Computed values

r²SCAN gives NiRh2Ir9 (P4/mmm) a Js of 0.14 T and a spin polarization P at the Fermi energy of 13 %.
r²SCAN gives CoInRuTa (F-43m, cubic) a maximum spin moment within an atomic sphere of 1.49 μB.
HSE gives NiGeO3 (R-3) a calculated min. direct gap of 4.87 eV.
HSE06+D3(BJ) predicts that C18H12N2O2 (C2, monoclinic) (at 2 GPa) has a calculated minimum direct band gap of 3.620 eV.
r2SCAN+U predicts that FFeNbO3 (P21/m, monoclinic) has a maximum spin moment within an atomic sphere of 3.36 μB.
r²SCAN predicts that SbSnV6 (Amm2, orthorhombic) has a distance between nearest vanadium atoms of 2.41 Å, a distance between the nearest vanadium and antimony atoms of 2.76 Å and a distance between the nearest vanadium and tin atoms of 2.76 Å.
PBE0 gives K3S4Sb (Cmc21, orthorhombic) a ΔHf of -1.00 eV/atom.
r2SCAN+rVV10 with HSE06 band edges gives a S vacancy in RbS2Y (R-3m, rhombohedral) (under the most favorable growth conditions for the defect) (remark: further charges may be stable) an E_form at the VBM (q = +2) of -3.39 eV, an E_form at the VBM (q = +1) of -1.64 eV and an E_form at the VBM (q = 0) of 1.21 eV.